Computed values

Task: estimate the DFT-r2SCAN result for SrRh2Al10 (Cmcm).
Answer: mean imaginary dielectric constant ε₂ due to interband transitions at wavelengths of 800 to 2500 nm 42

Q: What does DFT-r2SCAN give for RhZn2Al (I4/mmm)?
A: The mean imaginary dielectric constant ε₂ due to interband transitions at wavelengths of 800 to 2500 nm is 11.

Q: What does DFT-r2SCAN give for tetragonal ErIr2Si2 (#139)?
A: The mean imaginary dielectric constant ε₂ due to interband transitions at wavelengths of 800 to 2500 nm is 22.

Q: What does DFT-r2SCAN give for orthorhombic La3PdPt3 (#44)?
A: The mean imaginary dielectric constant ε₂ due to interband transitions at wavelengths of 800 to 2500 nm is 23.

Task: estimate the DFT-r2SCAN result for hexagonal Ti4ZnInN2 (#187).
Answer: mean imaginary dielectric constant ε₂ due to interband transitions at wavelengths of 800 to 2500 nm 39

Q: What does DFT-r2SCAN give for orthorhombic Ta2CuAu (#25)?
A: The mean imaginary dielectric constant ε₂ due to interband transitions at wavelengths of 800 to 2500 nm is 28.

Task: estimate the DFT-r2SCAN result for orthorhombic La2Ni4In3 (#64).
Answer: mean imaginary dielectric constant ε₂ due to interband transitions at wavelengths of 800 to 2500 nm 36

Q: What does DFT-r2SCAN give for Ba2RhPtSn4 (Amm2)?
A: The mean imaginary dielectric constant ε₂ due to interband transitions at wavelengths of 800 to 2500 nm is 20.

Task: estimate the DFT-r2SCAN result for tetragonal Pd12In3Ge (#123).
Answer: mean imaginary dielectric constant ε₂ due to interband transitions at wavelengths of 800 to 2500 nm 34

Task: estimate the DFT-r2SCAN result for La2Pt3Ga2 (Cmcm).
Answer: mean imaginary dielectric constant ε₂ due to interband transitions at wavelengths of 800 to 2500 nm 38

Q: What does r2SCAN+rVV10 give for La4GaSbN (Cmcm)?
A: The mean imaginary dielectric constant ε₂ due to interband transitions at wavelengths of 800 to 2500 nm is 24.

Q: What does DFT-r2SCAN give for tetragonal Y2Rh4Pt2B (#139)?
A: The mean imaginary dielectric constant ε₂ due to interband transitions at wavelengths of 800 to 2500 nm is 27.

Q: What does DFT-r2SCAN give for rhombohedral Hf4ZnC2N (#166)?
A: The mean imaginary dielectric constant ε₂ due to interband transitions at wavelengths of 800 to 2500 nm is 28.

Q: What does DFT-r2SCAN give for tetragonal Mg2ZrRh4Ge (#123)?
A: The mean imaginary dielectric constant ε₂ due to interband transitions at wavelengths of 800 to 2500 nm is 28.

Task: estimate the DFT-r2SCAN result for tetragonal CrMn2Co (#123).
Answer: mean imaginary dielectric constant ε₂ due to interband transitions at wavelengths of 800 to 2500 nm 31

Q: What does DFT-r2SCAN give for tetragonal CaNiAgGe2 (#119)?
A: The mean imaginary dielectric constant ε₂ due to interband transitions at wavelengths of 800 to 2500 nm is 19.

Task: estimate the DFT-r2SCAN result for monoclinic RhIr2Te6 (#12).
Answer: mean imaginary dielectric constant ε₂ due to interband transitions at wavelengths of 800 to 2500 nm 16

Q: What does DFT-r2SCAN give for hexagonal Y3NiPd2In3 (#189)?
A: The mean imaginary dielectric constant ε₂ due to interband transitions at wavelengths of 800 to 2500 nm is 27.

Q: What does DFT-r2SCAN give for tetragonal ScTi2AlC (#123)?
A: The mean imaginary dielectric constant ε₂ due to interband transitions at wavelengths of 800 to 2500 nm is 9.7.

Q: What does DFT-r2SCAN give for orthorhombic Ti3InC (#63)?
A: The mean imaginary dielectric constant ε₂ due to interband transitions at wavelengths of 800 to 2500 nm is 22.

Task: estimate the r2SCAN+rVV10 result for tetragonal Sr2Ag4BiSb3 (#115).
Answer: mean imaginary dielectric constant ε₂ due to interband transitions at wavelengths of 800 to 2500 nm 12

Task: estimate the DFT-r2SCAN result for hexagonal ZrIrGa (#189).
Answer: mean imaginary dielectric constant ε₂ due to interband transitions at wavelengths of 800 to 2500 nm 27

Task: estimate the r2SCAN+rVV10 result for orthorhombic La2SnSb (#63).
Answer: mean imaginary dielectric constant ε₂ due to interband transitions at wavelengths of 800 to 2500 nm 14

Q: What does DFT-r2SCAN give for Pd5Ge2 (C2/c)?
A: The mean imaginary dielectric constant ε₂ due to interband transitions at wavelengths of 800 to 2500 nm is 45.